Simulation summary

Q: What does rVV10 give for AuNCO in Cmcm?
A: The unit-cell volume (Z = 4) is 252.5 Å³.

Task: estimate the SevenNet-l3i5 (machine-learned potential) result for KAs4O6I in P6/mmm.
Answer: unit cell volume (Z = 1) 240.2 Å³

Q: What does HSE06 hybrid DFT give for Eu2Au4AgSn3 in P-4m2?
A: The conventional cell volume (10 atoms) is 244.6 Å³.

Q: What does MS-PBEl give for MoCo3Si4 in R3?
A: The unit cell volume (hexagonal axes) is 282.7 Å³ and the number of atoms in the cell is 24.

Task: estimate the r2SCAN meta-GGA result for Bi2O3 in C2/c.
Answer: volume of the conventional unit cell (40 atoms) 676.4 Å³ and volume per atom 16.91 Å³

Task: estimate the r²SCAN+rVV10 result for La(CN2)F in Cmcm.
Answer: cell volume V 262.2 Å³ and number of atoms in the cell 20

Q: What does r2SCAN meta-GGA give for Sr4CaSi2 in P6_3/mmc?
A: The conventional cell volume is 544.6 Å³, the number of formula units Z is 2 and the volume per atom is 38.90 Å³.

Task: estimate the HSE06 hybrid DFT result for Cu16Cd7SnSi8S32 in Cm.
Answer: unit cell volume (128 atoms) 2513 Å³ and volume per atom 19.63 Å³

Q: What does DFT-LDA give for InBi in P4_2/mnm?
A: The unit cell volume is 306.8 Å³ and the number of formula units Z is 4.

Task: estimate the optB88-vdW result for TlCdInBr6 in P312.
Answer: unit cell volume (9 atoms) 307.6 Å³

Q: What does HSE06 hybrid DFT give for Ba2InBi5 in I4mm?
A: The unit-cell volume is 545.9 Å³ and the number of atoms in the cell is 16.

Task: estimate the DFT (PBEsol) result for Al2B3As3P2 in Cm.
Answer: unit cell volume 319.2 Å³, number of formula units Z 2 and volume per atom 15.96 Å³

Q: What does r2SCAN meta-GGA give for La2B5 in C2/c?
A: The cell volume is 805.3 Å³ and the number of formula units Z is 8.

Task: estimate the r2SCAN meta-GGA result for ThCu2 in P6/mmm.
Answer: cell volume (3 atoms) 57.57 Å³

Q: What does DFT (PBE) give for RuNiAl2 in P4/mmm?
A: The unit-cell volume (Z = 1) is 51.64 Å³.

Task: estimate the PET-OMat-S (machine-learned potential) result for Li2GeN2 in I4/mmm.
Answer: cell volume 148.8 Å³ and number of atoms in the cell 10

Q: What does r²SCAN+rVV10 give for TiVO4 in Cmc2_1?
A: The unit cell volume (48 atoms) is 554.4 Å³ and the volume per atom is 11.55 Å³.

Task: estimate the HSE06 hybrid DFT result for Co2C in Pnnm.
Answer: cell volume V (6 atoms) 51.88 Å³

Q: What does DFT (PBEsol) give for BaSr3 in Fm-3m?
A: The volume of the unit cell is 848.0 Å³ and the number of atoms in the cell is 16.

Task: estimate the r²SCAN+rVV10 result for Pt2AuBi6 in Cm.
Answer: unit-cell volume (Z = 2) 472.7 Å³

Task: estimate the SevenNet-0 (machine-learned potential) result for KNaSnF6 in P312.
Answer: unit cell volume 164.0 Å³, number of atoms in the cell 9 and volume per atom 18.23 Å³

Task: estimate the vdW-DF-cx result for wurtzite SiGe in P6_3mc.
Answer: conventional cell volume 86.85 Å³, number of atoms in the cell 4 and volume per atom 21.71 Å³

Task: estimate the DFT (PBEsol) result for MoAlSb in I4mm.
Answer: volume of the conventional unit cell (Z = 2) 101.0 Å³ and volume per atom 16.83 Å³

Task: estimate the r2SCAN meta-GGA result for ScHfIr2 in Immm.
Answer: volume of the conventional unit cell (8 atoms) 135.9 Å³